DFT results

- Ca₃Ga₃O₁₄Sn₂V (space group No. 150), at the lattice parameters of Ca₃Al₃Sn₂VO₁₄: r2SCAN (remark: doubtful) extinction coefficient at 589 nm 0.057